orthorhombic Zr<sub>2</sub>Hf (Cmcm) by r²SCAN → unit-cell volume 277.6 Å³, number of formula units Z 4